Simulation summary

Ag4 In1 (C2/m) | PET-MAD-S 1.6 (machine-learned potential) (remark: doubtful) | wavenumber of the lowest-lying optical phonon at the Brillouin zone centre (negative if imaginary) 83.64 1/cm
P-4m2 InGaSb2(001) [zincblende (100)] on I-42d ZnSnSb2(100), fit 3 | r²SCAN+rVV10 | shortest interatomic distance across the interface 2.64 angstrom
Ce3 Li3 Mn1 Se8 (R-3m) | DFT-r2SCAN | Bader partial charge averaged over Li sites 0.91 e | Bader partial charge averaged over Ce sites 1.83 e | Bader partial charge averaged over Mn sites 1.21 e | Bader partial charge averaged over Se sites -1.18 e
Cu15 Ga1 (P4/mmm) | DFT-r2SCAN | g(EF) 0.31 per eV per atom